- Ba4Sn3O10 in I4/mmm, Ba on Sn's site, site 2a at 0 0 0: HSE06 (remark: further charges may be stable) transition level above valence band (-1/-2) 1.15 eV, transition level below conduction band (-1/-2) 1.98 eV
- Ir$_4$Co in I4/m, #87, (100) surface plane, top layer half a layer of Co, then Ir: r²SCAN moment within spheres of topmost atoms (Co) 2.15 μB
- magnesium sulphide (MgS) in R3m, #160, (11$\bar{2}$0) surface plane, top layer MgS, then MgS: r²SCAN outer atoms move out from slab middle (Mg) -0.35 Å, outer atoms move out from slab middle (S) 0.09 Å
- tetragonal PtSm2BaO5 in P4/mbm, T = 600 K: r²SCAN lattice thermal conductivity 1.8 W/(m K), isotopically pure lattice thermal conductivity 1.8 W/(m K), lattice thermal conductivity in 100 nm grains 1.7 W/(m K), lattice thermal diffusivity 0.69 mm²/s, isochoric heat capacity 2.68 MJ/(m³ K), heat capacity weighted anharmonic linewidth percent of frequency 6.7
- sudovikovite (platinum diselenide), Sb-on-Pt substitution, 1 of 9 replaced: PET-OMat-S (machine-learned potential) (remark: doubtful: it includes the strain energy of another functional's geometry) substitution energy 0.92 eV
- AlZn$_4$CuMg$_4$Si$_{10}$P$_{20}$ in I$\bar{4}$, #82, B-on-Si substitution: r2SCAN, against HSE06's band edges defect's donor level, below the conduction-band bottom 1.56 eV, defect's acceptor level, above the valence-band top 0.13 eV, defect's deepest level, from the nearer band edge 0.13 eV
- Sr8Bi4OF2 in I4/mmm: r2SCAN+rVV10 distance to the next valence band 0.00 eV
- AuZr$_6$C$_4$ in Cmcm, #63: r²SCAN electrons per atom (filled shells, Zr 4d) 2.9, electrons per atom (filled shells, Au 5d) 9.4, band centre from the Fermi level (filled shells, Au 5d) -5.55 eV, electrons per atom (filled shells, C 2p) 3.3, band centre from the Fermi level (filled shells, C 2p) -2.83 eV